Computed values

| formula | space group | method | work function [eV] |
|---|---|---|---|
| orthorhombic PtZnGe(100) | Pnma | r2SCAN meta-GGA | 4.36 |